## Cs6CdS4 (P6_3mc)
r²SCAN+rVV10 shifted to the HSE06 gap results
long-wavelength refractive index: 1.97
high-frequency relative permittivity: 3.87
n at 589 nm: 2.06
optical birefringence (λ → ∞): 0.003
birefringence (λ = 589 nm): 0.006
Vd: 12

## Cs2AgLuF6 (Fm-3m)
r²SCAN shifted to the HSE06 gap results
long-wavelength refractive index: 1.55
high-frequency relative permittivity: 2.40
n at 589 nm: 1.56
Vd: 78
lowest photon energy with direct absorption coefficient α_dir ≥ 1 μm⁻¹: 6.28 eV
calculated offset of the absorption onset above the band gap: 1.00 eV